DFT results

Formula; Space group; Method; Remark; Result
NiAs-type PtSn; No. 194; CHGNet 0.3.0 (machine-learned potential); doubtful: it relaxed to a cell whose proportions differ from the given one's by over 8%; "volume of the unit cell (4 atoms) 82.69 Å³; volume per atom 20.67 Å³"
Sn2Pb3STe4; Imm2; LDA; -; "conventional cell volume (Z = 2) 601.4 Å³; volume per atom 30.07 Å³"